## ZnBeS2 in Pmc2_1
DD-r2SCANH results
calculated smallest direct gap: 5.077 eV

## MoSrS4 in I4_1/amd, (001) biaxial strain, ε∥ = +4.5%, ε⊥ = 0
DFT-HSE06 results
calculated smallest direct gap: 2.103 eV
hole mass (harmonic mean over directions): 2.049 m_e
energy relative to the unstrained cell: 12.65 meV/atom
mean in-plane stress, positive in tension: 1.390 GPa